Simulation summary

1. Co1 Pt1 Si2 W2 (space group R$\bar{3}$m, no. 166): PBEsol unit cell volume (hexagonal axes) 286.1 Å³, number of formula units Z 3, volume per atom 15.89 Å³
2. Ca1 Ni1 P2 Pd1 (space group I$\bar{4}$m2, no. 119): WC unit cell volume 152.5 Å³, number of atoms in the cell 10
3. Al3 Ga3 Mo1 Pt1 (space group Cmmm, no. 65): r2SCAN unit cell volume (32 atoms) 590.1 Å³, volume per atom 18.44 Å³
4. Ir1 Ni1 Si1 (space group P$\bar{6}$2m, no. 189): PET-OMat-S (machine-learned potential) unit cell volume (9 atoms) 111.6 Å³
5. gold (space group I4/mmm, no. 139): SevenNet-l3i5 (machine-learned potential) unit cell volume 36.91 Å³, number of atoms in the cell 2
6. La2Si3O9 (space group P63/m): r2SCAN0 unit cell volume 402.4 Å³, number of atoms in the cell 28
7. Ni4 Ti5 (space group P6$_{3}$/mcm, no. 193): r2SCAN unit cell volume (Z = 2) 250.7 Å³
8. CuNi2IO6 (space group R3): r2SCAN (remark: doubtful) unit cell volume (hexagonal axes, 30 atoms) 321.7 Å³
9. Re2BeB3 (space group P3m1): r2SCAN unit cell volume 56.88 Å³, number of formula units Z 1
10. La1 Mn1 Si2 (space group Cmcm, no. 63): SevenNet-l3i5 (machine-learned potential) unit cell volume (16 atoms) 297.1 Å³
11. Co2 Si2 Y1 (space group C2/m, no. 12): r2SCAN unit cell volume 291.0 Å³, number of atoms in the cell 20
12. Ca3 Fe1 Mo1 O7 (space group Cm, no. 8): r2SCAN+U unit cell volume 302.4 Å³, number of formula units Z 2
13. SrMgAl4 (space group Cmmm): r2SCAN unit cell volume 269.2 Å³, number of atoms in the cell 12
14. (H3O)2(NO2)(NO3)3 (space group P1): r2SCAN+rVV10 unit cell volume 259.2 Å³, number of atoms in the cell 23
15. MnGa2In6 (space group P-62m): HSE06 unit cell volume 214.1 Å³, number of formula units Z 1
16. In3 Ir1 (space group Cmcm, no. 63): PET-OMAD-S (machine-learned potential) unit cell volume (16 atoms) 327.4 Å³, volume per atom 20.46 Å³
17. Cd2SnSiBi4 (space group I-42m): SG4 unit cell volume 562.4 Å³, number of formula units Z 2
18. tin monoarsenide (space group I4mm, no. 107): r2SCAN+rVV10 unit cell volume 98.20 Å³, number of atoms in the cell 4, volume per atom 24.55 Å³
19. AuSn (space group Pnma): r2SCAN unit cell volume (8 atoms) 176.0 Å³, volume per atom 22.00 Å³
20. Ru3 Si1 Zn2 (space group Cmmm, no. 65): PBEsol unit cell volume 154.9 Å³, number of atoms in the cell 12
21. cubic trimagnesium diphosphide: r2SCAN unit cell volume (80 atoms) 1733 Å³
22. Ba2 S1 Te1 (space group R3m, no. 160): LDA unit cell volume (hexagonal axes) 567.3 Å³, number of formula units Z 3
23. ditantalum pentoxide (space group Pmmn, no. 59): PET-OMat-S (machine-learned potential) unit cell volume 198.0 Å³, number of atoms in the cell 14
24. FeCoPdNi (space group P4mm): PBEsol unit cell volume 47.22 Å³, number of formula units Z 1
25. Ir9 Si5 (space group P$\bar{3}$m1, no. 164): r2SCAN unit cell volume 203.0 Å³, number of atoms in the cell 14, volume per atom 14.50 Å³
26. Al1 N2 Sc1 (space group R3m, no. 160): r2SCAN+rVV10 unit cell volume (hexagonal axes) 135.8 Å³, number of formula units Z 3
27. anti-La2O3-type Mg$_{3}$Sb$_{2}$: PBEsol unit cell volume 129.1 Å³, number of formula units Z 1, volume per atom 25.81 Å³
28. Cu3 Pt2 (space group R$\bar{3}$m, no. 166): HSE06 unit cell volume (hexagonal axes) 201.6 Å³, number of atoms in the cell 15
29. As1 Cd1 P1 Sn1 (space group I2$_{1}$2$_{1}$2$_{1}$, no. 24): HSE06+D3 unit cell volume (Z = 4) 411.8 Å³
30. V3(PO4)2 (space group P21/c): r2SCAN+U unit cell volume 301.3 Å³, number of formula units Z 2
31. As1 Ga4 P2 Sb1 (space group I$\bar{4}$, no. 82): GFN1-xTB (tight binding) unit cell volume 388.1 Å³, number of atoms in the cell 16
32. Br1 F1 K1 Rb1 (space group Pmmm, no. 47): LDA unit cell volume (Z = 1) 98.81 Å³, volume per atom 24.70 Å³